Computed values

Within r2SCAN, Ag3ZnGaAl (space group P2_1/m) is found to have an energy above the ground-state hull of 56 meV atom⁻¹, a cohesive energy of 2.74 eV per atom, a density of states at the Fermi level of 0.27 per eV per atom, a bare Sommerfeld coefficient of 3.78 mJ/(mol K²) and a density of 8.23 g cm⁻³.